1. NbNi4 in I4/m: r²SCAN-L conventional cell volume (Z = 2) 119.5 Å³
2. Ti2TaNbO8 in Immm: RPBE (remark: doubtful) volume of the unit cell (24 atoms) 278.9 Å³, volume per atom 11.62 Å³
3. BaCuGa3 in I4mm: PET-OMat-S (machine-learned potential) conventional cell volume 219.8 Å³, number of formula units Z 2
4. Rb3NaAuICl2 in Pm: r2SCAN meta-GGA cell volume V (Z = 1) 297.1 Å³
5. Ta3Hf4ZrSi8 in Pmm2: PET-OMat-S (machine-learned potential) volume of the conventional unit cell (Z = 1) 274.8 Å³
6. Sr15CuGe16O48 in I4mm: r2SCAN meta-GGA unit cell volume (160 atoms) 1763 Å³, volume per atom 11.02 Å³
7. NiTa2S2O4 in Cm: r2SCAN meta-GGA volume of the unit cell (Z = 4) 517.2 Å³
8. SnSi5C6 in P3m1: GFN1-xTB (tight binding) unit cell volume (Z = 1) 139.0 Å³
9. NbTi3O8 in C2/m: MACE-MPA-0 (machine-learned potential) unit cell volume (Z = 2) 267.9 Å³, volume per atom 11.16 Å³
10. TaPtCuZn in F-43m: PET-MAD-S 1.6 (machine-learned potential) unit-cell volume 237.5 Å³, number of formula units Z 4, volume per atom 14.84 Å³
11. SrAl2ZrO6 in P4/mmm: DFT (PBE) conventional cell volume (Z = 1) 102.6 Å³
12. PrMg in Pm-3m: r2SCAN meta-GGA cell volume (Z = 1) 60.38 Å³
13. MgZnS2 in P-4m2: DFT (PBEsol) unit-cell volume (4 atoms) 83.37 Å³
14. Hf2Ge in I4/mcm: r²SCAN+SOC unit-cell volume (Z = 4) 229.9 Å³
15. Rb2CdGeSe4 in C2: HSE06 hybrid DFT cell volume (48 atoms) 1607 Å³, volume per atom 33.48 Å³
16. Li2PbTe3 in Imm2: r2SCAN meta-GGA volume of the conventional unit cell (Z = 2) 404.0 Å³
17. LaNaTi2O6 in P4/mmm: DFT (PBE) conventional cell volume 119.2 Å³, number of formula units Z 1
18. Mn2AlSi2 in P-3m1: HSE06 hybrid DFT (remark: not the ground state) unit cell volume (Z = 1) 71.87 Å³, volume per atom 14.37 Å³
19. Ta12Os3Ru in I4/mmm: DFT (PBEsol) unit cell volume 531.8 Å³, number of formula units Z 2
20. InAlSe2 in R3m: AM05 unit cell volume (hexagonal axes, 12 atoms) 279.8 Å³
21. scheelite HfGeO4: r2SCAN meta-GGA conventional cell volume (24 atoms) 247.9 Å³, volume per atom 10.33 Å³
22. HfZrN2 in P63/mmc: optPBE-vdW conventional cell volume 96.37 Å³, number of formula units Z 2
23. wurtzite AlSb: DFT (PBE) volume of the unit cell 121.0 Å³, number of atoms in the cell 4
24. KLaBe4N4 in P4/nbm: r2SCAN meta-GGA unit cell volume (Z = 2) 251.0 Å³
25. LaCO3F in P-62m: DFT (PBEsol) conventional cell volume 219.6 Å³, number of formula units Z 3
26. MnGeN2 in P63/mmc: r2SCAN meta-GGA unit cell volume (Z = 2) 85.68 Å³
27. Ni2(Se2O7)(SeO4) in Amm2: r²SCAN+U+rVV10 unit cell volume (32 atoms) 412.5 Å³
28. Co2P5O15 in P2/c: r²SCAN+U conventional cell volume 531.5 Å³, number of formula units Z 2
29. In3GaAsP3 in Pm: PBE+D3(BJ) unit cell volume 199.0 Å³, number of atoms in the cell 8
30. Janus SnSSe in P3m1: DFT-LDA unit cell volume 69.07 Å³, number of atoms in the cell 3, volume per atom 23.02 Å³
31. Sc2InYN4 in Cmmm: DFT (PBE) unit cell volume 204.2 Å³, number of formula units Z 2, volume per atom 12.76 Å³
32. L12 NbZn3: r2SCAN meta-GGA cell volume (Z = 1) 59.43 Å³, volume per atom 14.86 Å³